- InPt4Gd(110) surface (F-43m), outermost layer GdPt2In, subsurface 2 Pt: DFT (r2SCAN) vacuum work function 3.8 eV
- Rh2NiW (I4/mmm): DFT (r2SCAN) reflectance (λ = 450 nm) 64 %, reflectance (λ = 550 nm) 59 %, reflectance (λ = 633 nm) 59 %, reflectance (λ = 650 nm) 60 %
- ZrAgZn (P4/nmm), (001) surface, slab: large: DFT (r2SCAN) fluorine adsorption energy calculated with the r²SCAN functional -0.529 eV
- Ag2MgSnS4 (I-4), at 300 K: DFT (r2SCAN) phonon thermal conductivity 0.74 W/m-K, monoisotopic lattice thermal conductivity 0.74 W/m-K, lattice thermal conductivity including grain-boundary scattering (100 nm grains) 0.58 W/m-K, lattice heat diffusivity 0.46 mm²/s, ρc_v 1.59 MJ/(m³ K), heat-capacity-weighted anharmonic phonon linewidth as a percentage of frequency 4.9
- Rb4Sc3PaSe8 (R-3m): r2SCAN+rVV10 N_3d(EF) of Sc in states/(eV·Sc atom) 1.49, N_6d(EF) of Pa in states/(eV·Pa atom) 1.03, N_5f(EF) of Pa in states/(eV·Pa atom) 2.46, N_4p(EF) of Se in states/(eV·Se atom) 0.057
- Co2MnNb(103) surface (P4/mmm): DFT (r2SCAN) surface formation energy 2.6 J m-2
- UTlH2Cl8 (P-1): r2SCAN+rVV10 net magnetization 0.1 μB/atom
- ThMgHg (P-62m): DFT (r2SCAN) per-atom electron population of the occupied Th(6d) states 3.5, Th 6d-band center vs. EF (occupied states) -1.84 eV, per-atom electron population of the occupied Th(5f) states 0.4, Th 5f-band center vs. EF (occupied states) -1.28 eV, per-atom electron population of the occupied Hg(5d) states 9.8, Hg 5d-band center vs. EF (occupied states) -7.92 eV
- cubic ZrB12(100) grown on tetragonal ZrO2(100), lattice match 3: r2SCAN+rVV10 d_min (film–substrate) 1.41 Å, interfacial dipole shift 2.34 eV
- AlOF (P21/c): DFT (r2SCAN) B/G 2.09, longitudinal elastic wave velocity (vl) 7.84 km s⁻¹, transverse acoustic velocity 4.24 km s⁻¹, average sound velocity 4.73 km s⁻¹, T_Debye 641 K, minimum lattice thermal conductivity 1.9 W/m-K
- chalcopyrite InGaP2 (I-42d): DFT (r2SCAN) average self-force constant of In 148 N/m, average self-force constant of Ga 160 N/m, average self-force constant of P 183 N/m
- BiAl2As (I-42d), n-type carriers: HSE06 with spin–orbit coupling 300 K Seebeck coefficient when doped to 1e+18 carriers per cubic centimeter -207 uV/K, 300 K Seebeck coefficient when doped to 1e+19 carriers per cubic centimeter -160 uV/K, 300 K Seebeck coefficient when doped to 1e+20 carriers per cubic centimeter -94 uV/K, 300 K Seebeck coefficient when doped to 1e+21 carriers per cubic centimeter -41 uV/K